Task: estimate the PBE result for SnGeSi14 (space group P-42m).
Answer: unit cell volume 343.0 Å³, number of formula units Z 1 and volume per atom 21.44 Å³

Q: What does r2SCAN give for CoRuSc$_{2}$ (space group P4/mmm)?
A: The unit cell volume is 62.50 Å³ and the number of formula units Z is 1.

Q: What does PET-OMat-S (machine-learned potential) give for AlIn$_{2}$BP$_{4}$ (space group Amm2)?
A: The unit cell volume is 332.4 Å³, the number of atoms in the cell is 16 and the volume per atom is 20.77 Å³.

Task: estimate the MACE-MPA-0 (machine-learned potential) result for T1-phase NaNbO3 (space group Cmcm).
Answer: unit cell volume 494.6 Å³ and number of atoms in the cell 40

Q: What does PET-OMat-S (machine-learned potential) give for KMo2AgC2 (space group P-6m2)?
A: The unit cell volume (6 atoms) is 93.19 Å³ and the volume per atom is 15.53 Å³.

Task: estimate the r2SCAN result for Ru$_{2}$Zr$_{4}$N (space group Fd$\bar{3}$m).
Answer: unit cell volume 1889 Å³, number of atoms in the cell 112 and volume per atom 16.87 Å³

Task: estimate the r2SCAN result for NiVTi (space group I4mm).
Answer: unit cell volume (Z = 2) 79.94 Å³ and volume per atom 13.32 Å³

Q: What does r²SCAN+rVV10 give for Y5AsTe5 (space group C2/m)?
A: The unit cell volume (Z = 2) is 665.7 Å³.

Q: What does HSE03 give for infinite-layer NiLaO$_{2}$?
A: The unit cell volume is 52.62 Å³ and the number of atoms in the cell is 4.

Q: What does r²SCAN+D3(BJ)-ATM give for LaGaOSe2 (space group Pbcm)?
A: The unit cell volume (Z = 4) is 403.2 Å³.

Q: What does GFN1-xTB (tight binding) give for AlIn$_{2}$P$_{2}$As (space group P3m1)?
A: The unit cell volume is 147.2 Å³, the number of formula units Z is 1 and the volume per atom is 24.54 Å³.

Task: estimate the PET-OMat-S (machine-learned potential) result for Sn$_{4}$CoMn$_{3}$ (space group P4/mmm).
Answer: unit cell volume (8 atoms) 143.0 Å³

Task: estimate the r2SCAN result for ScIr3 (space group P4/mmm).
Answer: unit cell volume 181.1 Å³ and number of formula units Z 3

Task: estimate the PBEsol result for Cu$_{3}$Te (space group Pm$\bar{3}$m).
Answer: unit cell volume (4 atoms) 58.31 Å³

Q: What does BEEF-vdW give for MgCdHg3S5 (space group R3m)?
A: The unit cell volume (hexagonal axes, 30 atoms) is 797.7 Å³.

Q: What does PET-OMat-S+D3(BJ) (machine-learned potential) give for BiSb3Se3Te3 (space group R3m)?
A: The unit cell volume (hexagonal axes) is 884.5 Å³ and the number of atoms in the cell is 30.